Calculated properties

| compound | space group | observed | theory | result |
|---|---|---|---|---|
| Ca₂Ge₃Pt | Cm, no. 8 | - | r2SCAN | Pt 5d orbital occupancy per atom 9.2; centroid of the occupied Pt 5d PDOS (EF = 0) -3.66 eV; Ge 4s orbital occupancy per atom 1.6; centroid of the occupied Ge 4s PDOS (EF = 0) -8.84 eV; Ge 4p orbital occupancy per atom 3.1; centroid of the occupied Ge 4p PDOS (EF = 0) -3.39 eV |
| CoIrMgNb | F4̄3m, no. 216 | - | r2SCAN | real dielectric function ε1(633 nm) 16; imaginary dielectric function ε2(633 nm) 23 |
| In₆LaY₅ | Immm, no. 71 | - | r2SCAN | CIELAB lightness 83; a* -1; yellowness (b*) 0.00; CIELAB chroma C* 1 |
| AlB2-type LuB2 | P6/mmm | a = 3.246, c = 3.704 Å (hexagonal) | r²SCAN+rVV10 | lattice parameter along the a axis 3.224 Å; cell length c 3.680 Å |